With r²SCAN+D4, we obtain for (N3S4)(NO3) (Fmm2, no. 42) a unit-cell volume of 743.2 Å³, a number of formula units Z of 4 and a volume per atom of 16.89 Å³.
With r²SCAN, we obtain for ordered Hf0.5Zr0.5TiFeRu (P-4m2, no. 115) a unit-cell volume of 120.1 Å³, a number of atoms in the cell of 8 and a volume per atom of 15.01 Å³.
Calculations on MnFeF4 (P21/c, no. 14) with r²SCAN+U yield a unit-cell volume (12 atoms) of 152.8 Å³.
With GGA-PBEsol, we obtain for BaCuBiSe3 (P21/m, no. 11) a unit-cell volume (12 atoms) of 326.5 Å³.
Calculations on Fe3InGe2 (P6/mmm, no. 191) with r²SCAN yield a unit-cell volume (Z = 1) of 93.30 Å³.
Calculations on RuAl5 (P-3m1, no. 164) with OFR2 yield a unit-cell volume (6 atoms) of 91.73 Å³.
Calculations on MgCdGa4O8 (F-43m, no. 216) with MACE-MPA-0+D3(BJ) (machine-learned potential) yield a unit-cell volume of 623.2 Å³ and a number of formula units Z of 4.
With r²SCAN, we obtain for La2Rh2Au (P2/m, no. 10) a unit-cell volume of 115.0 Å³ and a number of formula units Z of 1.
Calculations on TiNb2Mo2Co (I4/mmm, no. 139) with r²SCAN+rVV10 yield a unit-cell volume of 370.1 Å³, a number of atoms in the cell of 24 and a volume per atom of 15.42 Å³.
Calculations on L12 FePd3 with CHGNet 0.3.0 (machine-learned potential) yield a unit-cell volume of 58.46 Å³, a number of atoms in the cell of 4 and a volume per atom of 14.61 Å³.
Calculations on Li3Ba4H10 (I4/mmm, no. 139) with r²SCAN+rVV10 yield a unit-cell volume of 478.7 Å³, a number of formula units Z of 2 and a volume per atom of 14.08 Å³.
Calculations on LaBiSc2O6 (Imm2) with optB88-vdW yield a unit-cell volume (20 atoms) of 269.7 Å³.
With WC, we obtain for Al2GeSi (Cm, no. 8) a unit-cell volume of 139.0 Å³ and a number of formula units Z of 2.
With HSE, we obtain for TaCl5 (C2/m) a unit-cell volume of 2547 Å³, a number of atoms in the cell of 72 and a volume per atom of 35.37 Å³.
Calculations on Se (elemental selenium) (P3121, no. 152) with PBE+D3(BJ) yield a unit-cell volume of 73.63 Å³ and a number of atoms in the cell of 3.
Calculations on ordered In0.5Ga0.5P0.5As0.5 (Pm, no. 6) with LDA yield a unit-cell volume of 187.9 Å³ and a number of atoms in the cell of 8.
Calculations on TlCu4S3 (P4/mmm, no. 123) with r²SCAN+rVV10 yield a unit-cell volume (8 atoms) of 136.9 Å³.
Calculations on BiSbSi3S9 (P63, no. 173) with HSE yield a unit-cell volume (Z = 2) of 761.8 Å³.
With optB88-vdW, we obtain for AuAg2 (Immm) a unit-cell volume of 106.0 Å³ and a number of formula units Z of 2.
With r²SCAN, we obtain for HfPtZn2 (Fm-3m, no. 225) a unit-cell volume of 244.8 Å³, a number of formula units Z of 4 and a volume per atom of 15.30 Å³.
Calculations on HgPd3S4 (Pm-3n, no. 223) with r²SCAN yield a unit-cell volume (16 atoms) of 294.1 Å³.
Calculations on Mg3Ag2Ga4Al2 (P-3m1, no. 164) with r²SCAN yield a unit-cell volume (Z = 1) of 206.4 Å³ and a volume per atom of 18.76 Å³.
With HSE, we obtain for Sn3Si2Ge (Cm) a unit-cell volume of 329.5 Å³, a number of formula units Z of 2 and a volume per atom of 27.46 Å³.
With r²SCAN+rVV10, we obtain for Ag2Te (disilver telluride) (Fd-3m, no. 227) a unit-cell volume (Z = 24) of 1796 Å³.
With revTPSS, we obtain for RuCuAl4 (R-3m, no. 166) a unit-cell volume (hexagonal axes, Z = 3) of 291.7 Å³.
Calculations on CsScS2 (R3m, no. 160) with r²SCAN+rVV10+SOC yield a unit-cell volume (hexagonal axes, Z = 3) of 306.6 Å³ and a volume per atom of 25.55 Å³.
Calculations on YGaAlN3 (P3m1) with GGA-PBE yield a unit-cell volume (6 atoms) of 65.97 Å³.
With r²SCAN, we obtain for CsNa2CuO2 (Pnnm, no. 58) a unit-cell volume (Z = 2) of 226.2 Å³.
With r²SCAN, we obtain for MgCo6Ga6 (P6/mmm) (remark: doubtful) a unit-cell volume of 174.2 Å³, a number of formula units Z of 1 and a volume per atom of 13.40 Å³.
Calculations on ordered W0.5Mo0.5N (Pmm2, no. 25) with LDA yield a unit-cell volume of 39.33 Å³ and a number of atoms in the cell of 4.
With LDA, we obtain for B4AsN3 (P-43m, no. 215) a unit-cell volume (Z = 1) of 59.80 Å³ and a volume per atom of 7.475 Å³.
Calculations on InTaO4 (Cmcm) with GGA-PBEsol yield a unit-cell volume (24 atoms) of 354.7 Å³ and a volume per atom of 14.78 Å³.